Task: estimate the r2SCAN+rVV10 result for C8HN4O2Rb (P21/c).
Answer: field gradient Vzz (Rb) -1.29 ×10²¹ V/m², field gradient's asymmetry (Rb) 0.91, quadrupole coupling size (Rb) 4.18 MHz, highest NQR line (Rb) 2.36 MHz, field gradient Vzz (H) 3.36 ×10²¹ V/m² and field gradient's asymmetry (H) 0.13

Task: estimate the r2SCAN+rVV10 result for CsPHSe$_{3}$ (C2/m).
Answer: field gradient Vzz (Cs) 5.75 ×10²¹ V/m², field gradient's asymmetry (Cs) 0.07, quadrupole coupling size (Cs) 0.477 MHz, highest NQR line (Cs) 0.102 MHz, field gradient Vzz (P) -1.50 ×10²¹ V/m² and field gradient's asymmetry (P) 0.61

Task: estimate the r²SCAN result for Zn$_{3}$Ba$_{2}$ (R$\bar{3}$m).
Answer: field gradient Vzz (Ba) -1.36 ×10²¹ V/m², field gradient's asymmetry (Ba) 0.00, quadrupole coupling size (Ba) 7.75 MHz and highest NQR line (Ba) 3.87 MHz

Task: estimate the r²SCAN result for Y6MnGe2S14 (P3).
Answer: field gradient Vzz (Mn) -0.31 ×10²¹ V/m², field gradient's asymmetry (Mn) 0.00, quadrupole coupling size (Mn) 2.46 MHz and highest NQR line (Mn) 0.738 MHz

Task: estimate the r²SCAN result for Cs$_{2}$AsF$_{6}$Cl (R$\bar{3}$m).
Answer: field gradient Vzz (Cl) -1.66 ×10²¹ V/m², field gradient's asymmetry (Cl) 0.00, quadrupole coupling size (Cl) 3.28 MHz and highest NQR line (Cl) 1.64 MHz

Task: estimate the r²SCAN result for InPt$_{2}$SrSi (P4/nmm).
Answer: field gradient Vzz (Sr) 4.04 ×10²¹ V/m², field gradient's asymmetry (Sr) 0.00, quadrupole coupling size (Sr) 29.8 MHz, highest NQR line (Sr) 4.96 MHz, field gradient Vzz (In) -5.05 ×10²¹ V/m² and field gradient's asymmetry (In) 0.00

Task: estimate the r2SCAN+rVV10 result for TaCl4 (C2/m).
Answer: field gradient Vzz (Ta) -13.0 ×10²¹ V/m², field gradient's asymmetry (Ta) 0.70, quadrupole coupling size (Ta) 993 MHz and highest NQR line (Ta) 202 MHz

Task: estimate the r²SCAN result for KAg$_{2}$Se$_{2}$O$_{6}$ (P$\bar{1}$).
Answer: field gradient Vzz (K) -3.09 ×10²¹ V/m², field gradient's asymmetry (K) 0.93, quadrupole coupling size (K) 4.51 MHz, highest NQR line (K) 2.56 MHz, field gradient Vzz (Ag) -3.86 ×10²¹ V/m² and field gradient's asymmetry (Ag) 0.64